Computed values

With HSE06+D3, we obtain for cubic CaPo in No. 225 a magnetic moment of 0.0 μB/atom. With DFT-r2SCAN, we obtain for triclinic SrLaTa2O3N3 in No. 1 a distance to the next valence band of 0.49 eV. With DFT-r2SCAN, we obtain for cubic Fe2CoSn in No. 216 (remark: without LO-TO splitting) a highest zone-center phonon of 248 cm-1. Calculations on trigonal ZrTa5C3Ge3 in No. 156 with DFT-r2SCAN yield a density of 9.973 g/cm³, a mean distance to the nearest neighbour of 2.244 Å, a lattice constant a of 3.226 Å, a lattice constant c of 23.09 Å and a mean distance from the Zr site to its 10 nearest neighbours of 3.080 Å.